Computed values

* Ir3 Mo4 Rh2 (C2/m): r2SCAN meta-GGA free-carrier plasma frequency 4.95 eV, rms electron group velocity at EF 4.33 ×10⁵ m/s, λ × ρ0 9.55 ×10⁻¹⁶ Ω m², minimum plasma frequency 4.26 eV, Drude plasma energy (maximum over directions) 5.35 eV, ρλ along the most favorable axis 8.20 ×10⁻¹⁶ Ω m²
* Ca5 Cu2 Ga1 (I4/mcm): r2SCAN meta-GGA free-carrier plasma frequency 2.41 eV, rms electron group velocity at EF 3.24 ×10⁵ m/s, λ × ρ0 29.4 ×10⁻¹⁶ Ω m², minimum plasma frequency 2.38 eV, Drude plasma energy (maximum over directions) 2.42 eV, ρλ along the most favorable axis 28.4 ×10⁻¹⁶ Ω m²
* As4 Pt4 Sr3 (Pmmm): r2SCAN meta-GGA free-carrier plasma frequency 3.02 eV, rms electron group velocity at EF 4.36 ×10⁵ m/s, λ × ρ0 27.1 ×10⁻¹⁶ Ω m², minimum plasma frequency 2.45 eV, Drude plasma energy (maximum over directions) 3.66 eV, ρλ along the most favorable axis 18.6 ×10⁻¹⁶ Ω m²
* Mg2RhAl (P4mm): r2SCAN meta-GGA free-carrier plasma frequency 4.80 eV, rms electron group velocity at EF 6.60 ×10⁵ m/s, λ × ρ0 15.4 ×10⁻¹⁶ Ω m², minimum plasma frequency 4.52 eV, Drude plasma energy (maximum over directions) 5.31 eV, ρλ along the most favorable axis 12.6 ×10⁻¹⁶ Ω m²
* Ca1 Cu1 Ni1 (Imma): r2SCAN meta-GGA free-carrier plasma frequency 3.61 eV, rms electron group velocity at EF 4.93 ×10⁵ m/s, λ × ρ0 19.2 ×10⁻¹⁶ Ω m², minimum plasma frequency 3.34 eV, Drude plasma energy (maximum over directions) 3.80 eV, ρλ along the most favorable axis 17.9 ×10⁻¹⁶ Ω m²
* Ag2 In1 Sc4 Zn1 (R-3m): r2SCAN meta-GGA free-carrier plasma frequency 3.78 eV, rms electron group velocity at EF 4.08 ×10⁵ m/s, λ × ρ0 14.9 ×10⁻¹⁶ Ω m², minimum plasma frequency 3.77 eV, Drude plasma energy (maximum over directions) 3.80 eV, ρλ along the most favorable axis 14.6 ×10⁻¹⁶ Ω m²
* N4 Sc1 Ti5 (C2/m): r2SCAN meta-GGA free-carrier plasma frequency 3.03 eV, rms electron group velocity at EF 3.21 ×10⁵ m/s, λ × ρ0 18.0 ×10⁻¹⁶ Ω m², minimum plasma frequency 2.21 eV, Drude plasma energy (maximum over directions) 3.92 eV, ρλ along the most favorable axis 10.7 ×10⁻¹⁶ Ω m²
* Ca2La3YTe6 (C2/m): r2SCAN+rVV10 free-carrier plasma frequency 3.48 eV, rms electron group velocity at EF 5.54 ×10⁵ m/s, λ × ρ0 23.6 ×10⁻¹⁶ Ω m², minimum plasma frequency 3.14 eV, Drude plasma energy (maximum over directions) 3.68 eV, ρλ along the most favorable axis 21.7 ×10⁻¹⁶ Ω m²
* Fe1 Ga1 Nb1 (Imma): r2SCAN meta-GGA free-carrier plasma frequency 3.60 eV, rms electron group velocity at EF 3.58 ×10⁵ m/s, λ × ρ0 14.8 ×10⁻¹⁶ Ω m², minimum plasma frequency 3.49 eV, Drude plasma energy (maximum over directions) 3.77 eV, ρλ along the most favorable axis 13.3 ×10⁻¹⁶ Ω m²
* Bi1 In2 Sr1 (P4/mmm): r2SCAN+rVV10 free-carrier plasma frequency 5.89 eV, rms electron group velocity at EF 9.78 ×10⁵ m/s, λ × ρ0 14.7 ×10⁻¹⁶ Ω m², minimum plasma frequency 5.76 eV, Drude plasma energy (maximum over directions) 6.14 eV, ρλ along the most favorable axis 13.3 ×10⁻¹⁶ Ω m²
* B6 Co21 Cr2 (Fm-3m): r2SCAN meta-GGA free-carrier plasma frequency 3.21 eV, rms electron group velocity at EF 1.98 ×10⁵ m/s, λ × ρ0 13.1 ×10⁻¹⁶ Ω m², transport spin polarization 63 %
* Fe1 La1 P2 (P4/nmm): r2SCAN meta-GGA free-carrier plasma frequency 3.04 eV, rms electron group velocity at EF 3.59 ×10⁵ m/s, λ × ρ0 25.1 ×10⁻¹⁶ Ω m², minimum plasma frequency 1.37 eV, Drude plasma energy (maximum over directions) 3.59 eV, ρλ along the most favorable axis 19.3 ×10⁻¹⁶ Ω m²
* Al1 Ir3 Ti2 (Cmmm): r2SCAN meta-GGA free-carrier plasma frequency 3.86 eV, rms electron group velocity at EF 3.02 ×10⁵ m/s, λ × ρ0 11.1 ×10⁻¹⁶ Ω m², minimum plasma frequency 2.40 eV, Drude plasma energy (maximum over directions) 4.59 eV, ρλ along the most favorable axis 8.29 ×10⁻¹⁶ Ω m²
* Nb2Mo3 (P4/mmm): r2SCAN meta-GGA free-carrier plasma frequency 7.59 eV, rms electron group velocity at EF 8.32 ×10⁵ m/s, λ × ρ0 7.49 ×10⁻¹⁶ Ω m², minimum plasma frequency 7.07 eV, Drude plasma energy (maximum over directions) 7.84 eV, ρλ along the most favorable axis 7.04 ×10⁻¹⁶ Ω m²
* γ-Cu3Sn (Fm-3m): r2SCAN meta-GGA free-carrier plasma frequency 7.90 eV, rms electron group velocity at EF 12.7 ×10⁵ m/s, λ × ρ0 10.1 ×10⁻¹⁶ Ω m²
* Mn1 Rh2 Zn6 (C2/m): r2SCAN meta-GGA free-carrier plasma frequency 3.83 eV, rms electron group velocity at EF 5.21 ×10⁵ m/s, λ × ρ0 18.5 ×10⁻¹⁶ Ω m², minimum plasma frequency 3.22 eV, Drude plasma energy (maximum over directions) 4.70 eV, ρλ along the most favorable axis 12.7 ×10⁻¹⁶ Ω m²
* Br1 Cl2 I2 Rb6 (C2/m): r2SCAN+rVV10 free-carrier plasma frequency 0.21 eV, rms electron group velocity at EF 1.45 ×10⁵ m/s, minimum plasma frequency 0.21 eV, Drude plasma energy (maximum over directions) 0.22 eV, transport spin polarization -73 %
* Th5Sc3 (P4/mmm): r2SCAN meta-GGA free-carrier plasma frequency 3.50 eV, rms electron group velocity at EF 3.37 ×10⁵ m/s, λ × ρ0 15.1 ×10⁻¹⁶ Ω m², minimum plasma frequency 2.86 eV, Drude plasma energy (maximum over directions) 3.78 eV, ρλ along the most favorable axis 13.1 ×10⁻¹⁶ Ω m²
* ScW2Mo3 (P4/mmm): r2SCAN meta-GGA free-carrier plasma frequency 5.17 eV, rms electron group velocity at EF 4.80 ×10⁵ m/s, λ × ρ0 9.59 ×10⁻¹⁶ Ω m², minimum plasma frequency 3.65 eV, Drude plasma energy (maximum over directions) 5.79 eV, ρλ along the most favorable axis 7.78 ×10⁻¹⁶ Ω m²
* Ag1 Ce2 O2 S2 (P-3m1): r2SCAN meta-GGA free-carrier plasma frequency 0.34 eV, rms electron group velocity at EF 0.38 ×10⁵ m/s, λ × ρ0 174 ×10⁻¹⁶ Ω m², minimum plasma frequency 0.06 eV, Drude plasma energy (maximum over directions) 0.41 eV, ρλ along the most favorable axis 118 ×10⁻¹⁶ Ω m²
* ordered CaPt2In0.5Ga1.5 (P-4m2): r2SCAN meta-GGA free-carrier plasma frequency 3.98 eV, rms electron group velocity at EF 5.06 ×10⁵ m/s, λ × ρ0 16.9 ×10⁻¹⁶ Ω m², minimum plasma frequency 3.47 eV, Drude plasma energy (maximum over directions) 4.22 eV, ρλ along the most favorable axis 14.6 ×10⁻¹⁶ Ω m²
* TaRh4Pt2 (P1): r2SCAN meta-GGA free-carrier plasma frequency 3.23 eV, rms electron group velocity at EF 2.63 ×10⁵ m/s, λ × ρ0 14.1 ×10⁻¹⁶ Ω m², minimum plasma frequency 2.34 eV, Drude plasma energy (maximum over directions) 4.35 eV, ρλ along the most favorable axis 8.84 ×10⁻¹⁶ Ω m²
* Ag15 Ba2 Sn2 (R-3m): r2SCAN meta-GGA free-carrier plasma frequency 3.63 eV, rms electron group velocity at EF 5.10 ×10⁵ m/s, λ × ρ0 20.6 ×10⁻¹⁶ Ω m², minimum plasma frequency 3.34 eV, Drude plasma energy (maximum over directions) 4.14 eV, ρλ along the most favorable axis 16.5 ×10⁻¹⁶ Ω m²